[WC] Zr3V (Fm-3m) (remark: doubtful: it includes the strain energy of another functional's geometry): ΔEf = 0.17 eV atom⁻¹